BaBOF₃ (P2₁/c), conduction electrons by HSE06+SOC -> highest power factor over relaxation time (with a coefficient of at least 100 microvolt per K, 300 K) 2.9 ×10¹⁰ W/(m K² s)
Ti₃NiPt₂Ga₂Al (Amm2) by r²SCAN -> field gradient Vzz (Ni) 0.71 ×10²¹ V/m², quadrupole coupling size (Ni) 2.79 MHz, highest NQR line (Ni) 1.41 MHz, field gradient Vzz (Ga) 4.40 ×10²¹ V/m², field gradient's asymmetry (Ga) 0.46
C₂HgN₂Te₂ (P2₁/c) by PET-MAD-S 1.6+D3(BJ) (machine-learned potential) (remark: doubtful: it relaxed to a cell whose proportions differ from the given one's by over 8%; without LO-TO splitting) -> highest zone-center phonon frequency 2163 cm-1
YMgAu₄Al₂ (R3̄m) by r²SCAN -> absorption of a small sphere in water (400 to 700 nm) 20 μm²/μm³, absorption of a small sphere in water (700 to 1350 nm) 2.5 μm²/μm³
VZn2Al8 (C2/m) by r²SCAN -> net magnetic moment 0.0 μB/atom
alpha-tin monosulfide (Pnma) by HSE06+SOC -> undoped conductivity over relaxation time (a, 600 K) 3.9e-05 ×10¹⁸ per Ω m s, undoped conductivity over relaxation time (a, 900 K) 0.0037 ×10¹⁸ per Ω m s, undoped conductivity over relaxation time (b, 600 K) 0.00013 ×10¹⁸ per Ω m s, undoped conductivity over relaxation time (b, 900 K) 0.0098 ×10¹⁸ per Ω m s, undoped conductivity over relaxation time (c, 600 K) 9.6e-05 ×10¹⁸ per Ω m s, undoped conductivity over relaxation time (c, 900 K) 0.0072 ×10¹⁸ per Ω m s
Cr₂ZrSe₄ (C2/m) by r2SCAN+SOC -> spin magnetisation 0.59 T
C₁₄H₃₂I₄P₂Se₂ (P1̄) by r2SCAN+SOC -> r2SCAN gap with the coupling 1.95 eV
Zr₃Cu₄Si₄ (Immm) by r²SCAN -> plasma frequency 3.45 eV, rms Fermi velocity 3.92 ×10⁵ m/s, resistivity times mean free path 18.3 ×10⁻¹⁶ Ω m², lowest plasma frequency 3.16 eV, highest plasma frequency 3.87 eV, resistivity times mean free path along best axis 14.1 ×10⁻¹⁶ Ω m²
Ba₃HfSn₂O₉ (P3̄m1) by vdW-DF-cx -> mean electron effective mass 0.27 m_e
Y₄Hf₃O₁₂ (P1̄), conduction electrons by r2SCAN+SOC -> Seebeck coefficient at 300 K (doping 1e+18 per cm³) -616 μV/K, Seebeck coefficient at 300 K (doping 1e+19 per cm³) -419 μV/K, Seebeck coefficient at 300 K (doping 1e+20 per cm³) -236 μV/K, Seebeck coefficient at 300 K (doping 1e+21 per cm³) -82 μV/K
SrAg₂GeSe₂S₂ (C2) by r²SCAN -> elastic constant (C46) -0.7 GPa